First-principles data

Ga2Ti5ZrO2 (Amm2, orthorhombic) | hybrid DFT (HSE06) | volume of the unit cell: 277.2 Å³ | number of formula units Z: 2 | volume per atom: 13.86 Å³
Na2SO (P31m, trigonal) | SevenNet-0 (machine-learned potential) | conventional cell volume (Z = 3): 220.1 Å³